First-principles data

crystal; space group; method; remark; ΔE_mix vs. C2/m Y2Se3 and C2/m Y2S3 [meV/atom]
Y2SeS2; C2/m; WC; doubtful: it includes the strain energy of another functional's geometry; -2.746